Simulation summary

Formula; Space group; Functional; Result
NbCo3P2; Pm, #6; r²SCAN+rVV10; "unit cell volume (42 atoms) 487.2 Å³; volume per atom 11.60 Å³"
Ta2NbWMo2; Cmmm; r²SCAN; "volume of the unit cell 200.3 Å³; number of formula units Z 2"
ordered Na0.5Li0.5LuO2; R-3m, #166; HSE06; cell volume V (hexagonal axes, 24 atoms) 297.6 Å³
MgLu2HfO6; R-3, #148; LDA; "cell volume (hexagonal axes) 360.4 Å³; number of formula units Z 3; volume per atom 12.01 Å³"
Ga5InAs6; P3m1, #156; LDA; "unit cell volume 280.5 Å³; number of formula units Z 1"
Th2(CN2)N2; Cmce, #64; r²SCAN; "volume of the unit cell 410.2 Å³; number of atoms in the cell 28"
SrPtAl; P4/nmm, #129; r²SCAN; unit cell volume (6 atoms) 140.8 Å³
InGaAlN3; Cm, #8; PBEsol; unit cell volume (Z = 4) 296.5 Å³
Ti2Rh; I4/mmm, #139; PET-MAD-S 1.6 (machine-learned potential); "conventional cell volume 91.37 Å³; number of atoms in the cell 6"
PbHgS2; P3m1, #156; PET-OMat-S (machine-learned potential); "unit cell volume 125.7 Å³; number of atoms in the cell 4; volume per atom 31.43 Å³"
La3YNi8; R3m, #160; r²SCAN; "volume of the conventional unit cell (hexagonal axes) 575.3 Å³; number of formula units Z 3; volume per atom 15.98 Å³"
Ba2Cu2Cr2Te5S; Pm, #6; r²SCAN; "cell volume V 329.7 Å³; number of formula units Z 1; volume per atom 27.47 Å³"
PdCrSbO6; P42nm, #102; r²SCAN+U; "volume of the conventional unit cell 193.1 Å³; number of atoms in the cell 18; volume per atom 10.73 Å³"
Sc2RuNi; P4/mmm, #123; r²SCAN; "unit cell volume 63.77 Å³; number of atoms in the cell 4"
Cu2Au2Sn; R-3m, #166; vdW-DF-cx; cell volume V (hexagonal axes, Z = 3) 240.2 Å³
Al2SiCN2; P63mc; r²SCANh; "cell volume 124.0 Å³; number of atoms in the cell 12"